LDA predicts that VZrS2Se2 (space group P-3m1) (remark: doubtful: it includes the strain energy of another functional's geometry) has a formation energy from the elements of -1.21 eV per atom.
PBEsol+DMFT predicts that TiMnTe4 (space group P-3m1, no. 164) (+1.5% biaxial strain in the (0001) plane) has a computed bandgap energy of 0.00 eV.